Computed values

Calculations on PbSnTe2 (space group Amm2) with r2SCAN+rVV10 yield a cell volume (Z = 2) of 262.3 Å³.
Calculations on MnIr4Al3 (space group I4/mmm) with r²SCAN yield a cell volume (16 atoms) of 217.3 Å³.
Calculations on ScInGa2N4 (space group P3m1) with mBEEF yield a cell volume of 105.9 Å³ and a number of atoms in the cell of 8.
Calculations on Mn3MoTe4 (space group P-43m, cubic) with r²SCAN (remark: doubtful) yield a cell volume (8 atoms) of 235.8 Å³.
Calculations on B1 zirconium mononitride with PET-OMat-S (machine-learned potential) yield a cell volume (Z = 4) of 97.07 Å³.
Calculations on AsCHfZr (space group P3m1, trigonal) with RPBE yield a cell volume (Z = 1) of 66.76 Å³.
With LDA, we obtain for Al2B (space group P-3m1, trigonal) a cell volume of 40.82 Å³ and a number of formula units Z of 1.
With PET-OMAD-S (machine-learned potential), we obtain for Pt8W (space group I4/mmm, tetragonal) a cell volume (18 atoms) of 269.7 Å³.